DFT results

According to BLYP, HTaO₃ in #167 has a cell volume V (hexagonal axes) of 282.5 Å³ and a number of formula units Z of 6.

According to DFT-r2SCAN, Lu7Ir2Te2 in Imm2 has a cell volume V (22 atoms) of 549.3 Å³.

According to DFT-r2SCAN, monoclinic Cu₂GeS₃ has a cell volume V of 438.2 Å³, a number of formula units Z of 4 and a volume per atom of 18.26 Å³.

According to DFT (LDA), PbPt in #194 has a cell volume V (4 atoms) of 85.40 Å³.

At the DFT-r2SCAN level, Ni₂YGe in #194 shows a cell volume V of 129.8 Å³ and a number of formula units Z of 2.

At the MACE-MPA-0 (machine-learned potential) level, RbAgH2I4 in I222 shows a cell volume V of 580.5 Å³ and a number of atoms in the cell of 16.

At the r²SCAN+D3(BJ)-ATM level, Al₂MgS₄ in #111 shows a cell volume V (Z = 1) of 150.6 Å³.

According to DFT-PBEsol, Al₂Ti₆O in #164 has a cell volume V (Z = 1) of 132.4 Å³ and a volume per atom of 14.72 Å³.

According to DFT-r2SCAN, Hg₂GeSiAs₄ in #121 has a cell volume V (16 atoms) of 398.7 Å³.

At the DFT-r2SCAN level, OsScSi in #62 shows a cell volume V (Z = 4) of 192.5 Å³ and a volume per atom of 16.04 Å³.

According to DFT-r2SCAN, AlCr₄ in #166 has a cell volume V (hexagonal axes) of 198.2 Å³ and a number of atoms in the cell of 15.

At the DFT-r2SCAN level, FeMn₄Ge in #65 shows a cell volume V (Z = 2) of 160.1 Å³.